Simulation summary

VMnNi2 (space group P4/mmm)
functional: r²SCAN
wavelength (dip in reflectance): 410 nm
reflectance (dip in reflectance): 60 %